DFT results

Pb6SSe5 in C2/m by r²SCAN (remark: doubtful) => hole mass (harmonic mean over directions) 0.138 m_e
CaBeZn2O4 in I-42m by r²SCAN (remark: doubtful: it relaxed to a cell whose proportions differ from the given one's by over 8%) => hole mass (harmonic mean over directions) 0.911 m_e
Al4B3As7 in Imm2 by TASK => hole mass (harmonic mean over directions) 0.238 m_e
Rb2Sn2AsBi in P3m1 by r²SCAN (remark: doubtful: the gap is so narrow that the bands may be inverted) => hole mass (harmonic mean over directions) 0.195 m_e
CaGaAlS4 in Cmcm by r²SCAN (remark: doubtful) => hole mass (harmonic mean over directions) 1.383 m_e
Sc6AsN5 in P31m by r²SCAN (remark: doubtful) => hole mass (harmonic mean over directions) 0.815 m_e
CsLaSeTe in R3m by mBJ => hole mass (harmonic mean over directions) 0.840 m_e
lead metastannate in R-3, at 10 GPa by PBEsol => hole mass (harmonic mean over directions) 1.332 m_e
Cs4IF3 in Pm-3m by LDA => hole mass (harmonic mean over directions) 0.611 m_e, shear modulus (Hill average) 7.80 GPa, Young's modulus (Hill average) 20.56 GPa, highest zone-centre vibration of the computed cell 164.5 cm⁻¹, Poisson's ratio (Hill average) 0.318, longitudinal speed of sound in a polycrystal 2.634 km/s
YScTl2Se4 in P2/m by PBEsol => hole mass (harmonic mean over directions) 0.219 m_e, shear modulus (Hill average) 27.37 GPa, Young's modulus (Hill average) 68.78 GPa, Poisson's ratio (Hill average) 0.257, longitudinal speed of sound in a polycrystal 3.519 km/s
cesium hydrosulfide in P21/m by vdW-DF2 (remark: doubtful) => hole mass (harmonic mean over directions) 1.212 m_e
Sc3In3GaN7 in R3m by PBEsol => hole mass (harmonic mean over directions) 0.466 m_e, shear modulus (Hill average) 114.2 GPa, Young's modulus (Hill average) 287.5 GPa, elastic constant C11 372.5 GPa, elastic constant C12 129.0 GPa
K2CaPbBr6 in Fm-3m by r²SCAN => hole mass (harmonic mean over directions) 1.120 m_e
Rb7LiO4 in P-43m by LDA => hole mass (harmonic mean over directions) 3.075 m_e
alpha-rhombohedral boron, +2.4% biaxial strain in the (11-20) plane by r²SCAN => hole mass (harmonic mean over directions) 0.287 m_e, energy relative to the unstrained cell 13.78 meV/atom, mean in-plane stress, positive in tension 12.43 GPa [lab value: unstrained B (β-rhombohedral, R-3m): hole mass = 1.8 m_e]
Pb2HfTiO6 in P4/mmm by mBJ => hole mass (harmonic mean over directions) 0.549 m_e
C26H10F2N4S2 in P-1, at 1 GPa by HLE17 (remark: doubtful) => hole mass (harmonic mean over directions) 1.926 m_e
Mg2Zn3CdSe4Te2 in Cm by r²SCAN => hole mass (harmonic mean over directions) 0.386 m_e, energy of mixing from MgZn2Se2Te and MgCd2Se2Te in the Cmc21 structure 11.95 meV/atom
Sr2Cu3AgTe4 in C222 by r²SCAN => hole mass (harmonic mean over directions) 0.507 m_e, highest zone-centre vibration of the computed cell 150.3 cm⁻¹
BaSrGe2Se4 in P2/m by TASK (remark: doubtful) => hole mass (harmonic mean over directions) 0.585 m_e
Li2YSbSe4 in P2/m by PBEsol => hole mass (harmonic mean over directions) 0.265 m_e, shear modulus (Hill average) 26.66 GPa, Young's modulus (Hill average) 66.55 GPa, highest zone-centre vibration of the computed cell 257.8 cm⁻¹, Poisson's ratio (Hill average) 0.248, longitudinal speed of sound in a polycrystal 3.983 km/s
MgZn4S4Se in Imm2 by r²SCAN => hole mass (harmonic mean over directions) 0.511 m_e
KRbCl2F2 in Cmcm by LDA (remark: doubtful) => hole mass (harmonic mean over directions) 3.274 m_e
MgPb2ZnTe4 in Pmm2 by SCAN => hole mass (harmonic mean over directions) 0.403 m_e